compound; space group; functional; E_hull [meV per atom]; energy of cohesion [eV atom⁻¹]; DOS(EF) [per eV per atom]; unenhanced Sommerfeld coefficient γ [mJ/(mol K²)]; density [g/cc]; DFT+SOC formation energy [eV atom⁻¹]
IrRhW2; Pmm2; r2SCAN; 24; 7.35; 0.64; 6.04; 18.65; -0.219